{"compound": "monoclinic Ba2MgAl2As4", "space_group": "C2/m", "method": "r2SCAN", "lowest optical phonon at the zone centre (negative if imaginary) [cm⁻¹]": 49.40, "mean linear thermal expansion coefficient at 300 K [10⁻⁶/K]": 14.89, "mean Grüneisen parameter at 300 K": 1.412, "heat capacity at constant pressure at 300 K [J/(mol K)]": 214.65, "entropy at 298.15 K [J/(mol K)]": 325.89}